Simulation summary

FePtNi in P3m1
functional: SevenNet-l3i5 (machine-learned potential)
volume of the conventional unit cell: 37.94 Å³
number of formula units Z: 1

ScB3N4 in Pmm2
functional: rev-vdW-DF2
unit-cell volume: 84.95 Å³
number of atoms in the cell: 8

ThFe in Cmcm
functional: r2SCAN
unit cell volume (Z = 4): 182.4 Å³

Ge4SSeTe2 in C2/m
functional: LDA
volume of the conventional unit cell: 358.9 Å³
number of formula units Z: 2

Be2ZnCl6 in C222
functional: PBEsol
unit cell volume (18 atoms): 495.8 Å³
volume per atom: 27.54 Å³

HfCoGa in P-62m
functional: r2SCAN
unit cell volume (9 atoms): 135.3 Å³
volume per atom: 15.03 Å³

Hg4Sn2S3Te3 in P3m1
functional: PET-MAD-S 1.6 (machine-learned potential)
unit cell volume (12 atoms): 308.4 Å³
volume per atom: 25.70 Å³

Hf3Zr3C in P1
functional: BEEF-vdW
unit-cell volume: 144.8 Å³
number of formula units Z: 1
volume per atom: 20.68 Å³